DFT results

We ran r2SCAN+U on Cu2Mn3V(PO4)6 in P1 and found that its unit-cell volume (36 atoms) is 425.2 Å³.

When RuCo2PtSi8 in Pmmm, #47 is calculated with r2SCAN+rVV10, the unit-cell volume (12 atoms) is 165.1 Å³.